First-principles data

r2SCAN meta-GGA gives In3GaN4 (#6) a unit cell volume of 115.7 Å³ and a number of atoms in the cell of 8.
r2SCAN+rVV10 gives HgAs2 (P-3m1) a unit cell volume (Z = 1) of 80.64 Å³ and a volume per atom of 26.88 Å³.